Calculated properties

Calculations on PdAuV2S4 (space group P-3m1) with r2SCAN yield a total magnetic moment of 0.00 μB per formula unit.

With rev-vdW-DF2, we obtain for trigonal ThW2O8 (space group P-3m1, No. 164) a total magnetic moment of 0.00 μB per formula unit.

With r2SCAN, we obtain for hexagonal HgAlP3O9 (space group P-6c2, No. 188) a total magnetic moment of 0.00 μB per formula unit.

With r²SCAN+SOC, we obtain for monoclinic Ca2FeN2 (space group C2/m, No. 12) (remark: not the ground state) a total magnetic moment of 2.02 μB per formula unit.

Calculations on tetragonal Y2SbO2 (space group I4/mmm, No. 139) with r2SCAN yield a total magnetic moment of 0.00 μB per formula unit.

Calculations on monoclinic InGe3N5 (space group Pm, No. 6) with r2SCAN yield a total magnetic moment of 0.00 μB per formula unit.

Calculations on orthorhombic K2VCl3F (space group Immm, No. 71) with LDA (remark: not the ground state) yield a total magnetic moment of 3.00 μB per formula unit.

With r2SCAN, we obtain for monoclinic BaAg3(PO4)2 (space group C2/m, No. 12) a total magnetic moment of 0.00 μB per formula unit.